Q: What does GGA-PBE give for Pb2Zn2SeTe3 [Pmmm]?
A: The unit cell volume is 232.6 Å³, the number of formula units Z is 1 and the volume per atom is 29.08 Å³.